formula  symmetry  system  functional  remark  minimum stable charge [e]
monoclinic HfO₂  -  Sr_Hf-Al_Hf pair  HSE  shallow levels aren't counted  -3
zircon-type HfSiO₄  -  Si_Hf-Al_Si pair  HSE  Al_Si–Si_Hf can rearrange into a lower defect; shallow levels aren't counted  -3
α-quartz SiO₂  P3₂21  Kᵢ-Hf_Si pair  HSE  the host may rearrange around Hf_Si–K_i(-1); shallow levels aren't counted  -1
zircon (ZrSiO₄)  -  Al_Si-Al_Si pair  HSE  shallow levels aren't counted  -2